Calculated properties

When Rb5Np2O8(O2)2 [C2/m] is calculated with r2SCAN meta-GGA, the DOS(E$_F$) is 0.35 per eV per atom.

When C$_7$H$_3$NO$_4$Zn [Pna2$_1$] is calculated with r2SCAN + spin-orbit coupling, the spin-orbit-induced spin splitting in the valence band is 1 meV and the spin splitting of the conduction band is 0.00 meV.

When CsCu$_2$P [I4$_1$/amd] (under 1 GPa pressure) is calculated with WC, the reciprocal of the direction-averaged inverse hole effective mass is 0.742 m_e.

We ran r2SCAN+rVV10 on CaLaY2Te4 [P2/m] and found that its Ca 3d partial density of states at the Fermi level per eV per Ca atom is 0.29, its La 5d partial density of states at the Fermi level per eV per La atom is 0.88, its La 4f partial density of states at the Fermi level per eV per La atom is 0.24, its Y 4d partial density of states at the Fermi level per eV per Y atom is 1.04, its Te 5s partial density of states at the Fermi level per eV per Te atom is 0.005 and its Te 5p partial density of states at the Fermi level per eV per Te atom is 0.068.

We ran HSE06 + spin-orbit coupling on holes in Sr$_3$P$_6$O$_6$N$_8$ [P$\bar{3}$] and found that its Seebeck coefficient S at T = 600 K and doping concentration 1e+18 cm⁻³ is 668 μV K⁻¹, its Seebeck coefficient S at T = 600 K and doping concentration 1e+19 cm⁻³ is 470 μV K⁻¹, its Seebeck coefficient S at T = 600 K and doping concentration 1e+20 cm⁻³ is 271 μV K⁻¹ and its Seebeck coefficient S at T = 600 K and doping concentration 1e+21 cm⁻³ is 83 μV K⁻¹.

We ran r2SCAN meta-GGA on Ba$_3$Bi$_2$RuO$_9$ [P$\bar{1}$] and found that its absolute local spin moment on Ru including SOC is 1.61 μ_B.

We ran r2SCAN meta-GGA on CsPaN2 [R-3m] and found that its m$_e$* in the ab plane is 0.46 m_e and its effective mass of electrons along the crystallographic c axis is 1.4 m_e.

When Mg3In7 [C2/m] is calculated with r2SCAN meta-GGA, the In 5s partial density of states at the Fermi level per eV per In atom is 0.13 and the In 5p partial density of states at the Fermi level per eV per In atom is 0.31.

When Na2AlInH8 [Amm2] is calculated with PET-OMat-S (machine-learned potential), the formation enthalpy is -0.1 eV atom⁻¹.

When holes in Hf$_3$ZrO$_8$ [I$\bar{4}$2m] is calculated with HSE06 + spin-orbit coupling, the Seebeck coefficient S at room temperature and doping concentration 1e+18 cm⁻³ is 760 μV K⁻¹, the Seebeck coefficient S at room temperature and doping concentration 1e+19 cm⁻³ is 562 μV K⁻¹, the Seebeck coefficient S at room temperature and doping concentration 1e+20 cm⁻³ is 367 μV K⁻¹ and the Seebeck coefficient S at room temperature and doping concentration 1e+21 cm⁻³ is 190 μV K⁻¹.

When SrCuAu [P-6m2] is calculated with r2SCAN meta-GGA, the spectral width of the indefinite-permittivity range is 0.00 eV and the avg. Im ε$_{inter}$ for λ from 800 to 2500 nm is 17.

When C16H20CuN14 [P-1] is calculated with r2SCAN+rVV10, the shear modulus μ is 7.5 GPa, the Young's modulus of elasticity is 20.0 GPa, the negative ratio of transverse to axial strain is 0.33, the D$_{calc}$ is 1.76 g/cm3, the bulk modulus B is 18.7 GPa and the A^U is 4.8.

We ran r2SCAN meta-GGA on Ca$_3$Al$_2$P$_4$ [C2/c] (temp. 300 K) and found that its cubic anharmonic force as a percentage of the harmonic force at classical thermal displacements is 17, its four-phonon share of heat-carrying phonon scattering in per cent is 16 and its percentage of lattice thermal conductivity from wave-like tunnelling is 13.

When MnInZrSe$_3$ [Cmcm] is calculated with r2SCAN meta-GGA, the shear modulus μ is 18.4 GPa, the Young's modulus of elasticity is 46.5 GPa, the negative ratio of transverse to axial strain is 0.26, the D$_{calc}$ is 5.68 g/cm3, the bulk modulus B is 29.3 GPa and the A^U is 1.9.

When the Na$_2$SrI$_4$ (010) surface [Cmmm] is calculated with r2SCAN+rVV10, the surface energy γ is 0.2 J/m^2.

We ran r2SCAN meta-GGA on Zn$_3$SeS$_2$ [Cc] (temp. 300 K) and found that its heat-carrier mean free path (median) is 220 nm, its median group speed of heat-conducting phonon modes is 2.6 km s⁻¹ and its median lifetime of heat-carrying phonons is 77 ps.

Experiment gives unstrained AlN (2H, P63mc) a band gap of 6.05 eV (direct). We ran DFT (PBEsol) on AlN (+4.5% shear deformation between [1$\bar{1}$00] and [11$\bar{2}$0]) and found that its calculated band-gap energy is 4.1 eV.

When Li2LaBiSe4 [P2/m] is calculated with r2SCAN shifted to the HSE06 gap + spin-orbit coupling, the refractive index n at 24° from [100] (λ = 589 nm) is 3.72, the refractive index at 589 nm at 45° to the c axis is 3.86 and the n (E ∥ b, λ = 589 nm) is 4.13.

We ran r2SCAN+U ΔSCF, scaled to measurement on RbSrBO3 [P213] and found that its estimated position of the lowest-energy 4f–5d absorption of trivalent cerium is 2.89 eV.

We ran r2SCAN+rVV10 on C$_{15}$H$_{12}$S$_4$ [P2$_1$2$_1$2] and found that its electron effective mass along a is 4.0 m_e, its effective mass of electrons along the crystallographic c axis is 5.7 m_e and its electron effective mass along b is 7.2 m_e.

When Zr$_4$GaC$_2$ [Cmcm] is calculated with r2SCAN meta-GGA, the mean force-constant self-term for Zr is 208 N/m, the mean force-constant self-term for Ga is 130 N/m and the mean force-constant self-term for C is 173 N/m.

We ran r2SCAN+SOC on MgAuSb [F$\bar{4}$3m] and found that its calculated band-gap energy is 0.0 eV.

When HgPbS$_2$ [P$\bar{4}$m2] is calculated with DFT-LDA, the electron band mass is 0.26 m_e.

We ran r2SCAN+U on Eu₂UF₈ [I4/mmm, No. 139] and found that its principal component of the electric field gradient at the europium site is 4.43 ×10²¹ V/m², its Eu-site field-gradient asymmetry parameter is 0.00, its absolute value of the nuclear quadrupole coupling constant of europium is 96.8 MHz, its highest ν$_{NQR}$(Eu) is 29.0 MHz, its principal component of the electric field gradient at the fluorine site is -2.73 ×10²¹ V/m² and its F-site field-gradient asymmetry parameter is 0.45.